Simulation summary

With r2SCAN, we obtain for CaSrOTe (space group P6₃mc, No. 186) a volume of the unit cell (Z = 2) of 225.4 Å³.

Calculations on Sc2FeAlO6 (space group C2/m) with PBEsol yield a cell volume of 202.6 Å³, a number of atoms in the cell of 20 and a volume per atom of 10.13 Å³.